Crystal & Space group & Method & Opposite-spin valence band edge below the VBM [eV] & Opposite-spin conduction band edge above the CBM [eV] \\
\hline
NaLi2BeF6 & C2/c & r²SCAN & 0.03 & 6.03 \\
RbInUBr6 & P-31c & r2SCAN+U & 0.22 & 0.99 \\
Ag3MgF6 & P21/c & r²SCAN & 0.04 & 1.92 \\
Cs2Cu3CrF12 & R-3m & r2SCAN+U & 0.12 & 1.65 \\
Mn7(HPO4)4(PO4)2 & P-1 & r2SCAN+U & 0.13 & 0.14 \\
K3PuF6 & P21/c & r2SCAN+U & 4.42 & 0.34 \\